Calculated properties

[DFT (r2SCAN)] Y3Ga5TiO14 (P321): shear modulus = 40.6 GPa, modulus of elasticity in tension = 112 GPa, Poisson's ratio = 0.38, crystallographic density D_x = 5.34 g/cc, K = 154 GPa, universal anisotropy index A^U = 1.3
[DFT (r2SCAN)] Rh4ZnGa3 (R-3m): shear modulus = 94.7 GPa, modulus of elasticity in tension = 247 GPa, Poisson's ratio = 0.30, crystallographic density D_x = 10.6 g/cc, K = 211 GPa, universal anisotropy index A^U = 0.02
[r2SCAN+rVV10] ordered La3PTe0.5S1.5 (C2/m): shear modulus = 43.0 GPa, modulus of elasticity in tension = 109 GPa, Poisson's ratio = 0.27, crystallographic density D_x = 5.65 g/cc, K = 77.7 GPa, universal anisotropy index A^U = 1.6
[DFT (r2SCAN)] La2NiPtZn4 (Amm2): shear modulus = 28.0 GPa, modulus of elasticity in tension = 75.1 GPa, Poisson's ratio = 0.34, crystallographic density D_x = 8.50 g/cc, K = 76.0 GPa, universal anisotropy index A^U = 2.2